Calculations on TiCr2Ni9 (space group P4/mmm) with r2SCAN+SOC yield a μ_orb of Ti (spins ∥ c) of -0.003 μB and an orbital magnetic moment of titanium with spins along the a axis of -0.004 μB.
Calculations on orpiment (As2S3) (T = 300 K) with r2SCAN+rVV10 yield a phonon frequency at which cumulative κ_lat reaches 50% of the total of 47 cm⁻¹ and a phonon frequency at which cumulative κ_lat reaches 90% of the total of 99 cm⁻¹.
Calculations on Zn2VIO7 (space group Pc) with DFT-r2SCAN yield an I quadrupolar coupling magnitude of 904 MHz and a maximum iodine nuclear quadrupole resonance (NQR) frequency of 271 MHz.
Calculations on Hf2Ni2Pt (space group P4/mbm) with DFT-r2SCAN yield an elastic constant C11 of 280 GPa, an elastic constant C12 of 153 GPa, an elastic constant C13 of 155 GPa, an elastic constant C33 of 235 GPa, an elastic constant C44 of 80.6 GPa and an elastic constant C66 of 84.9 GPa.